DFT results

compound & space group & system & method & remark & result \\
\hline
ordered NiGa$_{0.2}$Al$_{0.8}$ & P4/mmm, no. 123 & - & r2SCAN & - & average net Bader charge per Ni atom -1.56 e; average net Bader charge per Ga atom 0.28 e; average net Bader charge per Al atom 1.88 e \\
Nb$_{8}$TaZr$_{3}$ & R3m, no. 160 & in the unit cell of Zr$_{3}$TaCr$_{8}$ & HSE06 & - & DOS within ~0.4 eV of E$_{F}$ 0.781 states/eV per atom \\
thiophosphoryl fluoride & Pmn2$_{1}$, no. 31 & at 0.5 GPa & PBEsol+D3 & without LO-TO splitting & ω$_{max}$(Γ) 917 cm^-1 \\
NiS(02$\bar{2}$1) [R3m]/AgAlTe$_{2}$(101) [I$\bar{4}$2d] & - & - & r2SCAN+rVV10 & this method failed a lab check: work of separation & W$_{sep}$ 0.576 J m-2 \\